Calculated properties

sodium gadolinium yttrium selenide Na2GdYSe4 in R-3m
functional: DFT-r2SCAN
conventional cell volume (hexagonal axes, Z = 3): 620.6 Å³
volume per atom: 25.86 Å³

Cs4BeAsP in R3m
functional: DFT-HSE06
conventional cell volume (hexagonal axes, Z = 3): 888.5 Å³

cesium manganese iodide Cs2MnI4 in I-42m
functional: r2SCAN+U+rVV10
conventional cell volume (Z = 2): 648.1 Å³

2H-CuGaO2 in P63/mmc
functional: DFT-r2SCAN
conventional cell volume (8 atoms): 88.40 Å³

calcium iridium indium silicide Ca2Ir4InSi3 in P-4m2
functional: DFT-r2SCAN
conventional cell volume (10 atoms): 177.2 Å³

silica (SiO2) in P6222
functional: MACE-MPA-0 (machine-learned potential)
conventional cell volume (9 atoms): 125.9 Å³
volume per atom: 13.98 Å³

ordered Hf0.5Zr0.5Cl4 in P2
functional: PET-MAD-S 1.6+D3(BJ) (machine-learned potential)
conventional cell volume: 272.7 Å³
number of atoms in the cell: 10
volume per atom: 27.27 Å³

cesium hydrosulfide (CsHS) in I4/m
functional: r2SCAN-L
conventional cell volume: 616.8 Å³
number of formula units Z: 8

zinc indium oxide Zn3In2O6 in R3m
functional: DFT-r2SCAN
conventional cell volume (hexagonal axes): 419.8 Å³
number of atoms in the cell: 33

lanthanum yttrium lutetium oxide La2YLuO6 in P-6m2
functional: r2SCAN+D3(BJ)
conventional cell volume: 201.9 Å³
number of formula units Z: 1

Ta3Co7MoAl in P3m1
functional: HSEsol
remark: doubtful
conventional cell volume (12 atoms): 159.2 Å³

BaNi2Cu2Au2ZnSn2 in Imm2
functional: DFT-r2SCAN
conventional cell volume: 3043 Å³
number of atoms in the cell: 160

NiPd3AuHgAl3 in Amm2
functional: DFT-r2SCAN
conventional cell volume (Z = 4): 534.2 Å³

sodium lithium telluride NaLiTe in Pnma
functional: r2SCAN+rVV10
conventional cell volume: 289.2 Å³
number of formula units Z: 4

Ni-Pd-In compound Ni2PdIn3 in Cmmm
functional: DFT-r2SCAN
conventional cell volume (12 atoms): 218.4 Å³

indium gallium aluminum antimonide InGa5AlSb7 in R3m
functional: DFT-PBEsol
conventional cell volume (hexagonal axes): 1238 Å³
number of atoms in the cell: 42